First-principles data

Formula & Symmetry & Functional & Result \\
\hline
Li5Zr3S8 & R-3m & r2SCAN meta-GGA & distance to the convex hull 15 meV per atom; E$_{coh}$ 4.76 eV per atom; total density of states (TDOS) at E$_{F}$ 0.28 per eV per atom; bare Sommerfeld coefficient 10.4 mJ/(mol K²); mass per unit volume 3.30 g/cm^3 \\
La$_{4}$GeBiN & #63 & r2SCAN+rVV10 & distance to the convex hull 81 meV per atom; E$_{coh}$ 5.16 eV per atom; total density of states (TDOS) at E$_{F}$ 0.51 per eV per atom; bare Sommerfeld coefficient 8.47 mJ/(mol K²); mass per unit volume 6.96 g/cm^3; ΔE$_{f}$ with SOC -1.108 eV per atom \\
Y$_{11}$Mg$_{9}$Zn$_{4}$ & #65 & r2SCAN meta-GGA & distance to the convex hull 16 meV per atom; E$_{coh}$ 2.97 eV per atom; total density of states (TDOS) at E$_{F}$ 0.82 per eV per atom; bare Sommerfeld coefficient 46.6 mJ/(mol K²); mass per unit volume 3.89 g/cm^3 \\
Sr$_{2}$InBi$_{4}$ & #139 & r2SCAN+rVV10 & distance to the convex hull 77 meV per atom; E$_{coh}$ 2.95 eV per atom; total density of states (TDOS) at E$_{F}$ 0.37 per eV per atom; bare Sommerfeld coefficient 6.09 mJ/(mol K²); mass per unit volume 7.88 g/cm^3; ΔE$_{f}$ with SOC -0.579 eV per atom \\
CuNiMnSe$_{3}$ & #11 & r2SCAN+rVV10 & distance to the convex hull 101 meV per atom; E$_{coh}$ 3.84 eV per atom; total density of states (TDOS) at E$_{F}$ 0.45 per eV per atom; bare Sommerfeld coefficient 6.36 mJ/(mol K²); mass per unit volume 5.99 g/cm^3 \\
LiRuAs & #129 & r2SCAN meta-GGA & distance to the convex hull 0.0 meV per atom; E$_{coh}$ 4.17 eV per atom; total density of states (TDOS) at E$_{F}$ 0.31 per eV per atom; bare Sommerfeld coefficient 2.19 mJ/(mol K²); mass per unit volume 6.17 g/cm^3 \\
PuRh$_{2}$Si$_{2}$ & #139 & r2SCAN meta-GGA & distance to the convex hull 0.0 meV per atom; E$_{coh}$ 5.74 eV per atom; total density of states (TDOS) at E$_{F}$ 0.52 per eV per atom; bare Sommerfeld coefficient 6.10 mJ/(mol K²); mass per unit volume 10.14 g/cm^3; ΔE$_{f}$ with SOC -1.046 eV per atom \\
Ni$_{2}$InAs & #57 & r2SCAN meta-GGA & distance to the convex hull 18 meV per atom; E$_{coh}$ 3.90 eV per atom; total density of states (TDOS) at E$_{F}$ 0.55 per eV per atom; bare Sommerfeld coefficient 5.24 mJ/(mol K²); mass per unit volume 8.29 g/cm^3 \\
Y$_{4}$Rh$_{7}$As$_{6}$ & #229 & r2SCAN meta-GGA & distance to the convex hull 8 meV per atom; E$_{coh}$ 5.32 eV per atom; total density of states (TDOS) at E$_{F}$ 0.40 per eV per atom; bare Sommerfeld coefficient 16.1 mJ/(mol K²); mass per unit volume 8.67 g/cm^3 \\
Rh$_{2}$As & #225 & r2SCAN meta-GGA & distance to the convex hull 0.0 meV per atom; E$_{coh}$ 5.11 eV per atom; total density of states (TDOS) at E$_{F}$ 0.34 per eV per atom; bare Sommerfeld coefficient 2.40 mJ/(mol K²); mass per unit volume 10.11 g/cm^3 \\
La$_{3}$Au$_{2}$As$_{4}$ & #12 & r2SCAN+rVV10 & distance to the convex hull 74 meV per atom; E$_{coh}$ 4.78 eV per atom; total density of states (TDOS) at E$_{F}$ 0.30 per eV per atom; bare Sommerfeld coefficient 6.30 mJ/(mol K²); mass per unit volume 8.32 g/cm^3; ΔE$_{f}$ with SOC -1.164 eV per atom \\
Mn5Ni & Amm2 & r2SCAN meta-GGA & distance to the convex hull 25 meV per atom; E$_{coh}$ 3.54 eV per atom; total density of states (TDOS) at E$_{F}$ 0.46 per eV per atom; bare Sommerfeld coefficient 6.48 mJ/(mol K²); mass per unit volume 6.88 g/cm^3 \\